Computed values

formula  space group  functional  remark  result
Hf2VRu3As3  #46  PBE  -  cell volume V 567.0 Å³; number of atoms in the cell 36; volume per atom 15.75 Å³
Ag2SiS3  #36  LDA  -  cell volume V 477.7 Å³; number of formula units Z 4
PaPt2In  #194  r2SCAN  -  cell volume V 163.2 Å³; number of atoms in the cell 8
Ge2Sn4SiC  #38  HISS  -  cell volume V 390.6 Å³; number of formula units Z 2
rock-salt TaC  Fm-3m  PET-MAD (a learned potential that was trained on r2SCAN), at its own relaxed structure and not DFT's  -  cell volume V (8 atoms) 88.88 Å³
SnSiO4  F-43m  LAK  -  cell volume V 537.1 Å³; number of atoms in the cell 24
WV3S8  #187  LDA  doubtful  cell volume V 193.9 Å³; number of atoms in the cell 12
TiPtGa  P63/mmc  r2SCAN  -  cell volume V 91.68 Å³; number of atoms in the cell 6
K2Fe2Ge2O7  #8  PBE+U  -  cell volume V 342.2 Å³; number of atoms in the cell 26; volume per atom 13.16 Å³
PbCdS2  #38  r2SCAN+rVV10  -  cell volume V 189.1 Å³; number of formula units Z 2
RuNbN2  #25  PBEsol  -  cell volume V 41.86 Å³; number of formula units Z 1
HgCd2STe2  #8  PET-OMAD-S (machine-learned potential)  -  cell volume V 370.8 Å³; number of atoms in the cell 12